Computed values

r2SCAN gives tetragonal zinc germanium arsenide (P$\bar{4}$m2, #115) a K/μ of 1.62, a longitudinal speed of sound of 4.90 km s⁻¹, a transverse wave speed c$_{T}$ of 2.85 km s⁻¹, a Debye sound velocity v$_{D}$ of 3.16 km s⁻¹, a Debye temperature of 333 K and a glass limit of κ$_{lat}$ of 0.74 W/m·K. Experimentally, ZnGeAs2 (I-42d) has a transverse speed of sound of 2.73 km/s and a Debye temperature of 263 K (from elastic constants).
r2SCAN gives hexagonal Hg$_{3}$AsS$_{4}$Br (P6$_{3}$mc, #186) a powder SHG coefficient of 4.68 pm/V, a d$_{max}$ for E(2ω) ∥ E(ω) of 5.64 pm/V and a Miller coefficient of 0.027 pm/V.
rVV10 gives laitakarite (Bi$_{4}$Se$_{3}$) (-4.5% uniaxial deformation along [1$\bar{1}$00]) a min. optical phonon freq. at Γ (imag. as negative) of 24.43 cm⁻¹.
r²SCAN+U gives ferroaxinite (Al$_{2}$FeCa$_{2}$HSi$_{4}$BO$_{16}$) a volume of 10.6 Å³ per atom.
r²SCAN+U gives Ca4Mn3TiO10 (P1) a D(E$_{F}$) of 0.045 per eV per atom.
r²SCAN+rVV10 predicts that tetragonal Au$_{3}$AgBa$_{2}$Sb$_{4}$ (P$\bar{4}$m2, #115) has an interband contribution to ε$_{2}$ at 3 eV of 13 and an interband contribution to ε$_{2}$ at 5 eV of 7.1.
r2SCAN predicts that orthorhombic Cu$_{6}$Y$_{2}$Sr$_{2}$Ba$_{2}$O$_{13}$ (Fmm2, #42) has an upper limit of the phonon spectrum of 682 cm⁻¹, a highest LO phonon frequency at Γ of 680 cm⁻¹, an average phonon wavenumber of 273 cm⁻¹, a Debye temperature from the mean phonon frequency of 524 K, a width of the widest forbidden frequency range between phonon bands of 0 cm⁻¹ and a zero-point energy of 50.8 meV/atom.
r²SCAN with spin–orbit coupling predicts that monoclinic C$_{16}$H$_{17}$N (P2$_{1}$, #4) has an energy separation of the spin-split valence bands of 0.00 meV and a conduction-electron spin splitting of 0.00 meV.
HSE06 predicts that wurtzite-derived zinc silicon nitride has a formation energy of -0.88 eV atom⁻¹.
PET-MAD-S 1.6 (machine-learned potential) gives CuZr2 (C2/m) (at 7.5 GPa) a min. optical phonon freq. at Γ (imag. as negative) of 88.04 cm⁻¹.
r2SCAN gives orthorhombic Sr$_{10}$Si$_{10}$O (Immm, #71) a wavelength of the dip in reflectivity of 500 nm and a reflectance at the local minimum of the reflection spectrum of 31 %.
r²SCAN on a learned potential's paths gives barium vacancy (V$_\text{Ba}$) diffusion in orthorhombic barium metaniobate (C222$_{1}$, #20) (ion charge: 2, path: the easiest) a migration energy of 2.08 eV.